formula & symmetry & case & method & result \\
\hline
BaSr3Pt5 & Pbcm & - & PET-MAD, harmonic, on a structure that the potential relaxed and DFT didn't & ω$_{upper}$/ω$_{lower}$ of the lowest phonon gap (MLIP, 1 if none) 1; zero-point vibrational energy (ZPVE) from a machine-learning interatomic potential 17.5 meV atom⁻¹; vibrational entropy at 298 K from a machine-learning potential 423.9 J/(mol K) \\
tetragonal Ti$_{2}$Si$_{5}$ & P$\bar{4}$m2, #115 & - & PET-MAD, harmonic, on a structure that the potential relaxed and DFT didn't & ω$_{upper}$/ω$_{lower}$ of the lowest phonon gap (MLIP, 1 if none) 1; zero-point vibrational energy (ZPVE) from a machine-learning interatomic potential 53.9 meV atom⁻¹; vibrational entropy at 298 K from a machine-learning potential 143.5 J/(mol K) \\
Sn3Se5 & C2/m & - & PET-MAD, harmonic, on a structure that the potential relaxed and DFT didn't & ω$_{upper}$/ω$_{lower}$ of the lowest phonon gap (MLIP, 1 if none) 1; zero-point vibrational energy (ZPVE) from a machine-learning interatomic potential 23.7 meV atom⁻¹; vibrational entropy at 298 K from a machine-learning potential 327.2 J/(mol K) \\
BiAlRuTe5 & Pmn21 & - & PET-MAD, harmonic, on a structure that the potential relaxed and DFT didn't & ω$_{upper}$/ω$_{lower}$ of the lowest phonon gap (MLIP, 1 if none) 1; zero-point vibrational energy (ZPVE) from a machine-learning interatomic potential 25.1 meV atom⁻¹; vibrational entropy at 298 K from a machine-learning potential 327.2 J/(mol K) \\
monoclinic V$_{2}$OS$_{3}$ & Pm, #6 & - & PET-OMat, harmonic, on a structure that the potential relaxed and DFT didn't & ω$_{upper}$/ω$_{lower}$ of the lowest phonon gap (MLIP, 1 if none) 1; zero-point vibrational energy (ZPVE) from a machine-learning interatomic potential 52.4 meV atom⁻¹; vibrational entropy at 298 K from a machine-learning potential 133.2 J/(mol K) \\
orthorhombic Y$_{3}$ScSi$_{3}$ & Pmc2$_{1}$, #26 & - & PET-OMat, harmonic, on a structure that the potential relaxed and DFT didn't & ω$_{upper}$/ω$_{lower}$ of the lowest phonon gap (MLIP, 1 if none) 1.05; zero-point vibrational energy (ZPVE) from a machine-learning interatomic potential 34.5 meV atom⁻¹; vibrational entropy at 298 K from a machine-learning potential 215.6 J/(mol K) \\
orthorhombic Sc$_{3}$Re$_{2}$GeSi$_{3}$ & Pnma, #62 & element: Ge & a learned potential, harmonic, on a structure that the potential relaxed and DFT didn't & ω$_{upper}$/ω$_{lower}$ of the lowest phonon gap (MLIP, 1 if none) 1; zero-point vibrational energy (ZPVE) from a machine-learning interatomic potential 44.4 meV atom⁻¹; vibrational entropy at 298 K from a machine-learning potential 234.0 J/(mol K); average vibrational frequency of Ge from a machine-learning potential 208 cm^-1; one-dimensional root-mean-square displacement of germanium at 298 K (MLIP) 0.067 angstrom \\
hexagonal nitrogen trifluoride (NF3) & P6$_{3}$mc, #186 & - & a learned potential, harmonic, on a structure that the potential relaxed and DFT didn't & ω$_{upper}$/ω$_{lower}$ of the lowest phonon gap (MLIP, 1 if none) 5.75; zero-point vibrational energy (ZPVE) from a machine-learning interatomic potential 75.3 meV atom⁻¹; vibrational entropy at 298 K from a machine-learning potential 130.0 J/(mol K) \\